## rhombohedral Zn$_{2}$Pd$_{2}$Ti$_{3}$ in R$\bar{3}$m
DFT (r2SCAN) results
V/N: 15.0 Å³ per atom

## orthorhombic Zn$_{2}$NiAc in Cmcm
DFT (r2SCAN) results
plasma frequency: 4.10 eV
r.m.s. Fermi speed: 5.28 ×10⁵ m/s
electrical resistivity times electron MFP: 16.4 ×10⁻¹⁶ Ω m²
ħω_p,min: 3.01 eV
highest plasma frequency ω$_{p}$ in any direction: 5.03 eV
ρ$_{0λ}$ along the best axis: 11.6 ×10⁻¹⁶ Ω m²

## monoclinic Sn$_{4}$Au$_{2}$La$_{3}$ in C2/m
DFT (r2SCAN) results
ε″ (interband, 3 eV): 14
ε″ (interband, 5 eV): 9.0

## trigonal Rh$_{2}$Ca$_{3}$H$_{12}$ in P$\bar{3}$m1
r2SCAN shifted to the HSE06 gap results
zero-frequency electronic refractive index: 2.13
optical permittivity ε$_{opt}$: 4.54
n(589 nm): 2.21
Δn(λ → ∞): 0.028
Δn(589 nm): 0.036
Abbe's number: 19

## hexagonal Ta$_{5}$N$_{6}$ in P6$_{3}$/mcm
DFT (r2SCAN) results
sum of the elastic compliance constants s$_{11}$ and s$_{12}$ at 0 K: 1.59 1/TPa
elastic compliance S$_{13}$ at 0 K: -0.49 1/TPa
elastic compliance S$_{33}$ at 0 K: 2.09 1/TPa

## Y$_{2}$GeO$_{5}$(20$\bar{1}$) grown on CaF$_{2}$(110)
r2SCAN+rVV10 with HSE06 band edges results
valence band offset (Y$_{2}$GeO$_{5}$ relative to CaF$_{2}$): 2.85 eV
conduction band offset (Y$_{2}$GeO$_{5}$ relative to CaF$_{2}$): -0.78 eV

## orthorhombic Zn$_{5}$Os in Immm
DFT (PBEsol) results
enthalpy of formation: 0.00 eV per atom

## monoclinic platinum(V) fluoride in C2/c
r2SCAN+rVV10 results
E_above_hull: 15 meV atom⁻¹
cohesion energy: 3.08 eV per atom
density ρ: 6.44 g/cc
E$_{form}$ (SOC): -1.354 eV per atom